Na2Cd3SnO6 (space group Fddd)
functional: r2SCAN meta-GGA
unit cell volume: 1204 Å³
number of formula units Z: 8

TaNb2Ni2Al7 (space group Cm)
functional: PET-OMat-S (machine-learned potential)
unit-cell volume (24 atoms): 365.8 Å³

VSiC2 (space group P3m1, no. 156)
functional: PET-OMat-S (machine-learned potential)
unit cell volume: 132.9 Å³
number of atoms in the cell: 12

InGaS2 (space group R3m, no. 160)
functional: r2SCAN+D3(BJ)
cell volume (hexagonal axes): 572.8 Å³
number of formula units Z: 6
volume per atom: 23.87 Å³

La2TiRuO6 (space group P4/mmm, no. 123)
functional: CHGNet 0.3.0 (machine-learned potential)
conventional cell volume: 126.1 Å³
number of formula units Z: 1

Al3In3N3P2As (space group P1, no. 1)
functional: r2SCAN meta-GGA
conventional cell volume (Z = 2): 418.8 Å³
volume per atom: 17.45 Å³

ZrP2 (space group Pnma, no. 62)
functional: r2SCAN+rVV10
volume of the conventional unit cell (Z = 4): 200.6 Å³
volume per atom: 16.72 Å³

Sr2MgAg3Zn4 (space group P-4m2, no. 115)
functional: r2SCAN meta-GGA
unit cell volume: 220.4 Å³
number of formula units Z: 1

AuGeTe (space group P-3m1)
functional: r2SCAN+rVV10
unit cell volume (6 atoms): 147.5 Å³

B8O (space group Cm, no. 8)
functional: r2SCAN meta-GGA
unit cell volume (Z = 6): 398.0 Å³

Rh2Pt3Zn3 (space group P2/m)
functional: r2SCAN meta-GGA
volume of the unit cell: 112.7 Å³
number of formula units Z: 1
volume per atom: 14.09 Å³

Hf2ZrVMn2Si4 (space group Cm, no. 8)
functional: PET-OMAD-S (machine-learned potential)
unit-cell volume: 299.1 Å³
number of atoms in the cell: 20
volume per atom: 14.96 Å³

LiPt2In3 (space group R3m, no. 160)
functional: PET-OMat-S (machine-learned potential)
unit cell volume (hexagonal axes): 393.3 Å³
number of formula units Z: 3

CaCl2 (space group Fm-3m)
functional: DFT (PBE)
volume of the conventional unit cell: 306.2 Å³
number of atoms in the cell: 12
volume per atom: 25.52 Å³

Hf3Ru4Ge4 (space group Immm, no. 71)
functional: PET-OMAD-S (machine-learned potential)
unit-cell volume: 352.3 Å³
number of formula units Z: 2
volume per atom: 16.01 Å³

Ni5Pd3Ag2 (space group C2)
functional: SevenNet-l3i5 (machine-learned potential)
conventional cell volume: 273.2 Å³
number of formula units Z: 2